Computed values

Sr2CuAgAs2 (space group #187) | r²SCAN + spin-orbit coupling | valence spin splitting 0.00 meV | conduction spin splitting 0.00 meV
C5H5NO3SZn (space group #14) | r²SCAN + spin-orbit coupling | valence spin splitting 0.00 meV | valence spin splitting coefficient α 0.00 eV Å | conduction spin splitting 0.00 meV | conduction spin splitting coefficient α 0.00 eV Å
C12H10O2S2 (space group P21/c) | r²SCAN + spin-orbit coupling | valence spin splitting 0.00 meV | valence spin splitting coefficient α 0.00 eV Å | conduction spin splitting 0.00 meV | conduction spin splitting coefficient α 0.00 eV Å
Sc3OCl7 (space group #156) | r²SCAN + spin-orbit coupling | valence spin splitting 0.00 meV | conduction spin splitting 0.00 meV
α-Cu7PSe6 | r²SCAN + spin-orbit coupling | valence spin splitting 0.00 meV | conduction spin splitting 6 meV | conduction spin splitting coefficient α 0.17 eV Å
C4H9NO3 (space group P212121) | r²SCAN + spin-orbit coupling | valence spin splitting 0.00 meV | conduction spin splitting 0.00 meV
quartz-type BPO4 | r²SCAN + spin-orbit coupling | valence spin splitting 0.00 meV | conduction spin splitting 0.00 meV
SrLaAsS (space group #160) | r²SCAN + spin-orbit coupling | valence spin splitting 0.00 meV | conduction spin splitting 0.00 meV | conduction spin splitting coefficient α 0.14 eV Å